{"formula": "triclinic ordered Hf0.75Ti0.25O2", "sg": "P-1", "xc": "DFT (r2SCAN)", "thermal expansion coefficient along the a axis at room temperature [10⁻⁶/K]": 8.4, "linear thermal expansion coefficient αb at room temperature [10⁻⁶/K]": 17.3, "linear thermal expansion coefficient along the c axis at room temperature [10⁻⁶/K]": -2.6}
{"formula": "orthorhombic Sc2SeS2", "sg": "Immm", "xc": "DFT (r2SCAN)", "thermal expansion coefficient along the a axis at room temperature [10⁻⁶/K]": 10.1, "linear thermal expansion coefficient αb at room temperature [10⁻⁶/K]": 6.5, "linear thermal expansion coefficient along the c axis at room temperature [10⁻⁶/K]": 12.3}